First-principles data

crystal & space group & method & remark & net magnetic moment [μB/formula unit] \\
\hline
LaNiO3 & C2/c & HISS & doubtful; another spin order may be lower & 1.0 \\
Ca8PbCu7F32 & Cmmm & r2SCAN+U & the magnetic order is undecided & 1.00 \\
Sr2RuCuO6 & I4/m & r²SCAN & doubtful: it relaxed to a cell whose proportions differ from the given one's by over 8%; other calculations of this phase find no net moment & 3.99 \\
CsMo6Te7 & R-3 & r²SCAN & - & 0.00 \\
BaMoF6 & R-3 & r2SCAN+U & - & 2.0 \\
HfMoO4 & P2/c & r2SCAN0 & - & 0.00 \\
AgLiMnAsTe4 & I-4 & AM05 & another spin order may be lower & 4.01 \\
Li2CdSiO4 & I-4 & r2SCAN+rVV10 & - & 0.00 \\
Nb2PdSn2 & C2/m & PBEsol & - & 0.00 \\
Na2Te2O5 & C2/c & HSE06 & - & 0.00 \\
NbVO4 & F222 & SCAN & another spin order may be lower & 1.97 \\
Co5NiSi3 & Amm2 & LDA & another spin order may be lower & 2.77 \\
GeO & Pnma & r2SCAN+rVV10 & - & 0.00 \\
K2Cu3S2Br & R-3m & r2SCAN+rVV10 & - & 0.00 \\
MnCo4Cd2In & Pmmm & PBEsol & doubtful; another spin order may be lower & 6.08 \\
ErCoAg & Imma & HSE12 & another spin order may be lower & 4.95 \\
KSc4Zr4Nb2C9F2 & R-3m & r2SCAN+rVV10 & - & 0.00 \\
UHf3C4 & R-3m & r²SCAN & - & 0.00 \\
Na3Sc3UTe8 & R-3m & r2SCAN+rVV10 & - & 0.00 \\
Ti2CrCoPt2Al2 & P-4m2 & TM & doubtful & 1.00 \\
Cu4Mn4PAs3 & Amm2 & AM05 & not the ground state & 10.88 \\
CsGaS2-mC16 & - & r2SCAN+rVV10 & - & 0.00 \\
Sr2WMoO6 & P21/c & r2SCAN+U & - & 0.00 \\
V11Al & Immm & r²SCAN & - & 0.00 \\